r²SCAN+rVV10 gives Y6Sb2AsSe3 in C2/m an absolute value of the nuclear quadrupole coupling constant of arsenic of 13.4 MHz and a highest As NQR frequency of 7.35 MHz. r²SCAN gives SrRh6Ge3Si in P-6m2 an absolute value of the nuclear quadrupole coupling constant of germanium of 38.4 MHz, a highest Ge NQR frequency of 6.36 MHz, a principal EFG component Vzz at the Si site of 0.76 ×10²¹ V/m² and an EFG asymmetry parameter η at the Si site of 0.00.